Fe2Pd3Au (space group #123), spins alternating (100) planes by OFR2 (remark: doubtful: it includes the strain energy of another functional's geometry) -> E − E_FM (reference started ferromagnetic) 72.42 meV per Fe atom